DFT results

Within rev-vdW-DF2, PtSe6SnZr [Cm] is found to have a volume of the unit cell of 432.6 Å³, a number of atoms in the cell of 18 and a volume per atom of 24.03 Å³.

GeHg8 [I4/mmm] was studied in PBEsol, where its unit-cell volume (Z = 2) equals 410.5 Å³.

pure-silica chabazite (O2Si) was studied in r²SCAN+rVV10, where its cell volume V (hexagonal axes) equals 2368 Å³ and its number of formula units Z equals 36.

Within PBEsol, Mg2HgS2Te [I-4m2] (remark: doubtful) is found to have a conventional cell volume (Z = 2) of 320.7 Å³.